Computed values

Compound, Method, Remark, Calculated bandgap [eV]
NaCl-type AsPr, HSEsol, 4f levels left out, 0.00